Computed values

| formula | symmetry | case | theory | result |
|---|---|---|---|---|
| Hf4TiSe10 | C2/m | sheet, 2 layers | r²SCAN+D3(BJ) | energy of cleavage 0.37 J/m^2 |
| Ho-Au compound Ho2Au5 | No. 11 | - | DFT (PBE) | shear modulus 31.8 GPa; Young's modulus (Y) 87 GPa |
| HfZrTi2Se8 | C222 | - | r2SCAN meta-GGA | formation energy from the elements -1.24 eV atom⁻¹ |
| Sn2GeSe6 | - | sheet, +6% biaxial strain in its plane | DFT (PBE) | ionization potential 6.54 eV |
| CuPt-type Ga2SbAs | - | - | r2SCAN meta-GGA | volume per atom 25.8 Å³ per atom |
| K3NaBe2F8 (potassium sodium beryllium fluoride) | No. 164 | - | r2SCAN meta-GGA | mass per unit volume 2.68 g/cm³; ΔE vs. competing phases -3 meV per atom; atomisation energy per atom 4.61 eV atom⁻¹ |
| ilmenite-type silver metaantimonate | - | - | r²SCAN+U | net magnetic moment μ 0.00 μB per atom |
| CaTeO4 (calcium tellurate) | No. 60 | - | r2SCAN meta-GGA | electron density-of-states effective mass 0.57 m_0; electron effective mass in the lightest direction 0.51 m_0; largest principal value of the conduction-band effective mass tensor 0.77 m_0; interband spacing to the next-higher band at the electron band edge 0.78 eV; hole DOS mass 6.03 m_0; hole effective mass in the lightest direction 2.58 m_0 |